{"formula": "In4AlP3Sb2", "sg": "I-4m2", "xc": "vdW-DF2", "unit cell volume (20 atoms) [Å³]": 626.9}
{"formula": "Ti4GaO2S", "sg": "P-6m2", "xc": "HSE06", "volume of the unit cell (Z = 1) [Å³]": 97.64}
{"formula": "InGa2B2P5", "sg": "R3m", "xc": "r²SCAN", "unit cell volume (hexagonal axes, 30 atoms) [Å³]": 531.9}
{"formula": "CoPdTi2", "sg": "Pm", "xc": "GGA-PBEsol", "unit-cell volume (4 atoms) [Å³]": 56.46, "volume per atom [Å³]": 14.12}
{"formula": "Sn3Pb3S2Te4", "sg": "Pm", "xc": "r²SCAN", "unit cell volume (12 atoms) [Å³]": 378.5}
{"formula": "CsCaBi", "sg": "P4/nmm", "xc": "GGA-PBE", "volume of the conventional unit cell [Å³]": 278.6, "number of formula units Z": 2}
{"formula": "In2GaAsSb2", "sg": "P3m1", "xc": "optB88-vdW", "unit cell volume [Å³]": 195.2, "number of formula units Z": 1}
{"formula": "Cu6Au3Ge", "sg": "P2_1/m", "xc": "r²SCAN", "cell volume (20 atoms) [Å³]": 276.0, "volume per atom [Å³]": 13.80}